InP | Vashishta (force field) | unit cell volume (Z = 4) 202.1 Å³ | volume per atom 25.26 Å³
Y6MoO12 (R-3) | r2SCAN+D3(BJ) | unit cell volume (hexagonal axes) 761.5 Å³ | number of formula units Z 3
Hg5LaSr4 (No. 123) | MACE-MPA-0 (machine-learned potential) | unit-cell volume (10 atoms) 321.6 Å³ | volume per atom 32.16 Å³
CsPZn (No. 194) | GGA-PBEsol | cell volume V 164.1 Å³ | number of atoms in the cell 6 | volume per atom 27.35 Å³